According to r²SCAN, Ti10BSb6 (#162) has a N(EF) of 0.67 per eV per atom.
At the r²SCAN level, Pd2Pt3 (#139) shows a N(EF) of 1.55 per eV per atom.
According to r²SCAN, LaSc5Al3 (P63/mcm) has a N(EF) of 0.99 per eV per atom.
At the r²SCAN level, V3Rh3Pt2 (#71) shows a N(EF) of 0.65 per eV per atom.
At the r²SCAN+U level, MnAlIrO6 (#163) shows a N(EF) of 0.26 per eV per atom.
At the r²SCAN level, La2Mg6Sn3 (#189) shows a N(EF) of 0.17 per eV per atom.
At the r²SCAN level, PdPtB (#43) shows a N(EF) of 0.28 per eV per atom.
At the r²SCAN level, Sr12Au5N2 (#12) shows a N(EF) of 0.39 per eV per atom.